Calculated properties

We ran r2SCAN+rVV10 on NaAgBiCl<sub>6</sub> (#15) and found that its Na-site V<sub>zz</sub> is 0.45 ×10²¹ V/m², its EFG asymmetry parameter η at the Na site is 0.96, its magnitude of e²qQ/h at the Na site is 1.13 MHz, its highest Na NQR frequency is 0.647 MHz, its Ag-site V<sub>zz</sub> is 12.5 ×10²¹ V/m² and its EFG asymmetry parameter η at the Ag site is 0.03.
We ran r2SCAN+U on BaNiCo2F8 (P-1) and found that its Ba-site V<sub>zz</sub> is 18.3 ×10²¹ V/m², its EFG asymmetry parameter η at the Ba site is 0.76, its magnitude of e²qQ/h at the Ba site is 105 MHz, its highest Ba NQR frequency is 57.2 MHz, its Ni-site V<sub>zz</sub> is -2.14 ×10²¹ V/m² and its EFG asymmetry parameter η at the Ni site is 0.40.